First-principles data

Ag3O12V4Y [C2/m, monoclinic]; PBE+U; M_tot per f.u.: 0.12 μ_B
Ta5VCoSb [Pmm2]; r2SCAN (remark: another spin order may be lower); M_tot per f.u.: 2.63 μ_B
CaO6PtSb [P-31c, trigonal]; r2SCAN; M_tot per f.u.: 1.00 μ_B
alpha-AgMgSb; r2SCAN; M_tot per f.u.: 0.00 μ_B